Calculated properties

monoclinic Sc5Rh (C2/m), gap: HSE06 | an index that was given by hand (remark: with an index that was given by hand) | mask-induced best-focus difference between two pitches 12.3 nm | thickness for OD 3 at 193 nm 68 nm | contrast for dense lines and spaces on the mask 94.3 % | thin-film refractive index (n) at λ = 193 nm 1.10 | imaginary refractive index k of the film at 193 nm 1.65
monoclinic Ag2MgCl6 (P2_1/c) | r2SCAN+rVV10 | volume 23.0 A^3/atom
monoclinic CaO2 (C2/c) | r2SCAN | shear modulus μ 56 GPa | tensile modulus 141 GPa
orthorhombic SrCu6Al6 (Immm) | r2SCAN | mean atoms-in-molecules (AIM) charge on Sr 1.20 e | mean atoms-in-molecules (AIM) charge on Cu -0.92 e | mean atoms-in-molecules (AIM) charge on Al 0.72 e
Na2ReO4 (Fd-3m) | r2SCAN | volume 13.4 A^3/atom
rhombohedral LaAu12Al6 (R-3m) | r2SCAN | unscreened plasma frequency 4.57 eV | √⟨v_F²⟩ 8.01 ×10⁵ m/s | figure of merit ρ0λ 20.2 ×10⁻¹⁶ Ω m² | lowest Drude plasma frequency 4.28 eV | largest principal plasma frequency 5.10 eV | best-axis ρλ 16.4 ×10⁻¹⁶ Ω m²
tetragonal Mn5FeCo4 (P4/mmm) | r2SCAN | Mn 3d orbital occupancy per atom 5.7 | occupied Mn 3d band center relative to the Fermi level -2.32 eV | Fe 3d orbital occupancy per atom 6.6 | occupied Fe 3d band center relative to the Fermi level -3.35 eV | Co 3d orbital occupancy per atom 7.9 | occupied Co 3d band center relative to the Fermi level -1.85 eV
layered perovskite Sr2Nb2O7 (Cmc2_1) | r2SCAN | computed direct band gap 3.40 eV; vs lab value: band gap 3.9 eV (layered perovskite)
trigonal Ga2AlPAs2 (P3m1), neutral Ga vacancy (site 1 of 4), cell size N_atoms = 48 | r2SCAN | highest spin moment of any atom 0.357 Bohr magnetons
monoclinic Ca4SiN4 (P2_1/c), hole carriers | r2SCAN with spin–orbit coupling (remark: The holes are so heavy that they may hop rather than move in bands, which the calculation assumes) | Seebeck coefficient at 900 K and a carrier concentration of 1e+18 cm⁻³ 806 μV K⁻¹ | Seebeck coefficient at 900 K and a carrier concentration of 1e+19 cm⁻³ 608 μV K⁻¹ | Seebeck coefficient at 900 K and a carrier concentration of 1e+20 cm⁻³ 410 μV K⁻¹ | Seebeck coefficient at 900 K and a carrier concentration of 1e+21 cm⁻³ 213 μV K⁻¹
trigonal La2O2(CN2) (P-3m1), hole carriers | HSE06 with spin–orbit coupling | largest ratio of power factor to scattering time at 300 K 48 ×10¹⁰ W/(m K² s) | largest ratio of power factor to scattering time at 600 K 61 ×10¹⁰ W/(m K² s) | largest ratio of power factor to scattering time at 900 K 61 ×10¹⁰ W/(m K² s)
SnO2(100) on ZnAl2O4(110) | r2SCAN+rVV10 with HSE06 band edges | valence band offset of SnO2 with respect to ZnAl2O4 -0.56 eV | conduction band offset of SnO2 with respect to ZnAl2O4 -3.75 eV
trigonal BaGa2H2 (P-3m1), hole carriers | r2SCAN with spin–orbit coupling (remark: The undoped crystal's own electrons and holes change the coefficient by 10 μV/K or more up to 10²⁰ per cm³ at 300 K, up to 10²⁰ at 600 K and up to 10²⁰ at 900 K, and the second set's often at heavier doping and lower temperature too. Those values, of which some even have their sign reversed, hang on the overlap, and on giving electrons and holes the same relaxation time. r2SCAN can close a real gap. HSE06 gives these bands no gap) | Seebeck coefficient at 900 K and a carrier concentration of 1e+18 cm⁻³ -29 μV K⁻¹ | Seebeck coefficient at 900 K and a carrier concentration of 1e+19 cm⁻³ -28 μV K⁻¹ | Seebeck coefficient at 900 K and a carrier concentration of 1e+20 cm⁻³ -9 μV K⁻¹ | Seebeck coefficient at 900 K and a carrier concentration of 1e+21 cm⁻³ 54 μV K⁻¹
orthorhombic Pd6CuSe2 (Fmmm) | r2SCAN | ε2 at 3 eV excluding the intraband (Drude) term 11 | ε2 at 5 eV excluding the intraband (Drude) term 5.9
Mo2C(111) on SiO2(001) (I-42d) | r2SCAN+rVV10 | shortest interatomic distance across the interface 1.91 Å | dipole-induced potential shift at the interface -4.82 eV
monoclinic ordered In1.75Ga0.25O3 (C2/c), Mg-on-In substitution, Wyckoff position 4a (0, 0, 0) | r2SCAN with HSE06 band edges (remark: further charges may be stable) | zero-phonon line energy E_ZPL for capture of an electron by the defect with charge 0 1.84 eV | E_rel (e⁻ capture at q = 0) 0.76 eV | mean energy of the phonons coupled to electron capture by a center of charge 0 50 meV | HR factor S, lower limit (e⁻ capture, charge state 0) 15.0 | classical barrier height Eb for radiationless electron capture at defect charge 0 0.39 eV | emission peak energy for radiative electron capture in charge state 0 1.08 eV
monoclinic SrSn2GeBr8 (P2/m) | r2SCAN+rVV10 | formation energy -1.11 eV/atom
cubic Ra3AsBr3 (Pm-3m) | r2SCAN+rVV10 | distance to the convex hull 69 meV/atom | cohesive energy 3.80 eV/atom | mass per unit volume 5.30 g/cm³ | DFT+SOC formation energy -2.009 eV/atom
SmVO4 (I41/a) | r2SCAN | vanadium electric field gradient (Vzz) 4.44 ×10²¹ V/m² | EFG asymmetry (V) 0.00 | absolute value of the nuclear quadrupole coupling constant of vanadium 5.58 MHz | highest zero-field quadrupole resonance frequency of the V nuclei 1.20 MHz | oxygen electric field gradient (Vzz) 2.95 ×10²¹ V/m² | EFG asymmetry (O) 0.57
Sr2MnTiO6 (P4/mmm) | r2SCAN+U | absolute value of the nuclear quadrupole coupling constant of manganese 37.5 MHz | highest zero-field quadrupole resonance frequency of the Mn nuclei 11.3 MHz | titanium electric field gradient (Vzz) 3.81 ×10²¹ V/m² | EFG asymmetry (Ti) 0.00 | absolute value of the nuclear quadrupole coupling constant of titanium 22.8 MHz | highest zero-field quadrupole resonance frequency of the Ti nuclei 4.88 MHz
cubic La3Cu3Sb4 (I-43d), Zr-on-La substitution, at the defect's most favorable μ limit | r2SCAN with HSE06 band edges | formation energy (charge +1, Fermi level at VBM) 0.39 eV | formation energy (charge 0, Fermi level at VBM) 0.92 eV
C26H26Br2N2Se3 (P-1) | OFR2 | average electron effective mass 1.77 m_e
tetragonal Y2Pd4AlGe3 (P-4m2) | r2SCAN | yttrium electric field gradient (Vzz) -2.74 ×10²¹ V/m² | EFG asymmetry (Y) 0.97 | aluminum electric field gradient (Vzz) -1.72 ×10²¹ V/m² | EFG asymmetry (Al) 0.00 | absolute value of the nuclear quadrupole coupling constant of aluminum 6.10 MHz | highest zero-field quadrupole resonance frequency of the Al nuclei 1.83 MHz
monoclinic Lu2Ta2O7Cl2 (C2/m) | r2SCAN | distance to the convex hull 27 meV/atom | cohesive energy 6.84 eV/atom | mass per unit volume 8.27 g/cm³ | DFT+SOC formation energy -3.218 eV/atom
Cu2Au8Zn3 (Cmmm) | r2SCAN | mean atoms-in-molecules (AIM) charge on Cu 0.34 e | mean atoms-in-molecules (AIM) charge on Au -0.34 e | mean atoms-in-molecules (AIM) charge on Zn 0.67 e
rhombohedral Tl2SrCaBr6 (R3) | r2SCAN+rVV10 | distance between the nearest calcium and bromine atoms 2.86 Å | distance between the nearest strontium and bromine atoms 2.99 Å | distance between the nearest thallium and bromine atoms 3.29 Å
triclinic Co3Ta4Se12 (P-1) | r2SCAN+rVV10 | total spin magnetic moment with spin-orbit coupling 1.00 μB per formula unit
monoclinic KRbIn2As2O (Cm), +1.5% shear deformation between [010] and [100] | HSE06 | nearest-neighbor distance averaged over all atoms 2.524 Å | d_min(K–first shell) 2.945 Å | largest K–ligand distance in the first coordination shell 2.946 Å
monoclinic Cu2HgGeS2Se2 (C2) | PBEsol | lowest optical phonon frequency at Γ (imaginary shown as negative) 39.62 cm-1
Zr2CAs (P63/mmc), (10-10) surface | r2SCAN | work function 4.19 eV
triclinic PtRhF6 (P-1), absolute temperature 300 K | r2SCAN | lattice contribution to the thermal conductivity along a within one grain of size 100 nm 8.3 W m⁻¹ K⁻¹ | κL ∥ b (within one 100 nm grain) 6.7 W m⁻¹ K⁻¹ | c-axis lattice thermal conductivity of a single 100 nm grain 10 W m⁻¹ K⁻¹
hexagonal Mg4Ir2SnSi (P-6m2) | r2SCAN | partial DOS of Ir 5d states at EF per eV and Ir atom 0.34 | partial DOS of Sn 5s states at EF per eV and Sn atom 0.032 | partial DOS of Sn 5p states at EF per eV and Sn atom 0.40 | partial DOS of Si 3p states at EF per eV and Si atom 0.39